Calculated properties

Within r²SCAN+rVV10, monoclinic VSnO3F (P21, #4) is found to have a largest atomic magnetic moment of 1.45 μB, a saturation magnetization of 0.00 T and an energy advantage of parallel spin alignment over the best alternative arrangement of -4 meV per magnetic atom.
orthorhombic TcVHf (Imma, #74) was studied in r2SCAN, where its net magnetization equals 0.00 μB/atom.